First-principles data

1. lithium europium gallium fluoride LiEuGaF₆ (space group P3̄1c, trigonal): r²SCAN shifted to the HSE06 gap computed absorption onset energy minus bandgap 1.75 eV, energy at which direct absorption first reaches 10 per micrometre 5.19 eV, direct contribution to the absorption coefficient at 589 nm 0.00 per μm, ideal PCE at 0.5 μm absorber thickness (direct transitions only) 5.0 %